First-principles data

Q: What does rMS-RPBEl give for Mn2VO4 (space group C2/m) (remark: not the ground state)?
A: The highest spin magnetic moment among all atomic sites is 4.304 Bohr magnetons.

Q: What does DFT (r2SCAN) give for Pt2AcSi2 (space group P4/nmm)?
A: The mean atomic volume is 19.2 A^3/atom.

Task: estimate the PET-OMAD-S (machine-learned potential) result for InPdPt (space group C2/m) (+3.6% [010]/[001] shear strain).
Answer: lowest zone-center optical phonon frequency (negative if imaginary) 70.22 cm-1

Task: estimate the DFT (r2SCAN) result for Al2GeSe (space group I-42d).
Answer: Δa/a_0 in percent at a ΔV/V_0 of 1% 0.34 and percent c-axis strain at 1% volumetric strain 0.31

Q: What does r2SCAN+SOC give for TiSrSb (space group I4/mmm) (ε_biax = +1% in the (110) plane)?
A: The electronic DOS in a window of about ±0.2 eV centered on the Fermi energy is 0.946 states/eV per atom, the E(ε) − E(0) is 1.772 meV/atom and the ⟨σ_∥⟩ (tension positive) is 0.998 GPa.

Q: What does r2SCAN+rVV10 give for SnBa4I4 (space group C2/m)?
A: The volumetric mass density is 4.45 g/cm^3.

Task: estimate the r2SCAN+rVV10 result for 12R-PbI2.
Answer: energy above the hull (EAH) 0.0 meV/atom, E_coh 2.74 eV per atom, volumetric mass density 6.01 g/cm^3 and E_form (SOC) -0.645 eV per atom
Measurements on PbI2 (P-3m1) find a cohesive energy of 2.02 eV per atom (heats of formation). Measurements on PbI2 (hexagonal, P-3m1) find a density of 6160 kg/m³, or 6.16 g/cm³ (298 K). Measurements on PbI2 (trigonal, P-3m1) find a formation enthalpy of -175.5 kJ/mol (298 K).

Q: What does r2SCAN+rVV10 give for TaYBa2S6 (space group R-3m)?
A: The electron effective mass in the ab plane is 0.45 mₑ and the electron mass parallel to the c-axis is 0.34 mₑ.

Task: estimate the r2SCAN+rVV10 result for Ba2GeAs2 (space group P21/c).
Answer: mean atomic volume 31.2 A^3/atom

Q: What does DFT (r2SCAN) give for Al4Fe5 (space group I4/mmm)?
A: The Fe 3d partial density of states at the Fermi level per eV per Fe atom is 0.61 and the Al 3p partial density of states at the Fermi level per eV per Al atom is 0.21.

Task: estimate the DFT (r2SCAN) result for Rh2Re (space group Cmcm) (at a pressure of 5 GPa).
Answer: lowest zone-center optical phonon frequency (negative if imaginary) 104.1 cm-1

Task: estimate the HSE06 with spin–orbit coupling result for holes in TiS2 (space group P63mc).
Answer: absolute Seebeck coefficient S(T = 900 K) at doping level N = 1e+18 cm⁻³ 178 μV K⁻¹, absolute Seebeck coefficient S(T = 900 K) at doping level N = 1e+19 cm⁻³ 349 μV K⁻¹, absolute Seebeck coefficient S(T = 900 K) at doping level N = 1e+20 cm⁻³ 232 μV K⁻¹ and absolute Seebeck coefficient S(T = 900 K) at doping level N = 1e+21 cm⁻³ 94 μV K⁻¹

Task: estimate the r2SCAN+U result for Mg30NiVO32 (space group P4/mmm).
Answer: J_s 0.098 T

Q: What does DFT (r2SCAN) give for the (10-3) surface of Cu3AlGeS5 (space group P21)?
A: The surface formation energy is 0.44 J/m^2.

Task: estimate the r2SCAN with HSE06 band edges result for Ti3Sb on Si(111) (remark: this method failed its lab check).
Answer: Schottky barrier to the conduction band 0.18 eV and Schottky barrier to the valence band 0.94 eV

Q: What does DFT (r2SCAN) give for Pd2Mg4Y (space group P42/mnm)?
A: The width of the energy range where the principal components of Re ε differ in sign is 0.00 eV and the average interband contribution to Im(ε) in the 800–2500 nm range is 45.

Q: What does PBEsol+D3(BJ) give for Hg3Zn2STe4 (space group R3m)?
A: The computed electronic band gap is 0.00 eV.

Q: What does DFT (r2SCAN) give for Ni3AuC (space group Pm-3m)?
A: The reflectance at 450 nm is 38 %, the reflectance at 550 nm is 58 %, the reflectance at 633 nm is 58 % and the reflectance at 650 nm is 57 %.

Task: estimate the DFT (r2SCAN) result for Zn6Ag2Sc (space group Immm).
Answer: g(E_F) 0.36 per eV per atom

Q: What does r2SCAN+rVV10 give for AuPdCs2Br6 (space group I4/mmm)?
A: The mean Bader atomic volume of cesium is 36.1 Å^3, the mean Bader atomic volume of palladium is 16.2 Å^3, the mean Bader atomic volume of gold is 20.6 Å^3 and the mean Bader atomic volume of bromine is 32.2 Å^3.

Q: What does PET-MAD-S 1.6 (machine-learned potential) give for Cu3AgPb2Te6 (space group P1)?
A: The mean atomic volume is 31.1 A^3/atom.

Q: What does DFT (r2SCAN) give for CrNb12O8 (space group P4/mmm)?
A: The volumetric mass density is 7.41 g/cm^3, the E_coh is 6.50 eV per atom and the DOS(E_F) is 0.471 per eV per atom.

Q: What does the study of a defect (r2SCAN, against HSE06's band edges) give for sulfur-site antimony in ZnCaS2 (space group P63mc)?
A: The energy of formation of the defect with the Fermi energy at the gap centre, in the growth limit that favours it is 0.99 eV.

Task: estimate the GW (G0W0@r2SCAN) result for double perovskite YSr2SbO6.
Answer: computed electronic band gap 6.49 eV